{"compound": "RbH (100)/BaSnO3 (100) heterostructure", "method": "r2SCAN+rVV10 with HSE06 band edges", "valence band offset (RbH relative to BaSnO3) [eV]": 0.128, "conduction band offset (RbH relative to BaSnO3) [eV]": 1.44}
{"compound": "Y2SrO4", "space_group": "No. 62", "system": "electrons", "method": "HSE06 + spin-orbit coupling", "Seebeck coefficient (1e+18 cm⁻³ doping, 300 K) [μV K⁻¹]": -467, "Seebeck coefficient (1e+19 cm⁻³ doping, 300 K) [μV K⁻¹]": -273, "Seebeck coefficient (1e+20 cm⁻³ doping, 300 K) [μV K⁻¹]": -107, "Seebeck coefficient (1e+21 cm⁻³ doping, 300 K) [μV K⁻¹]": -25}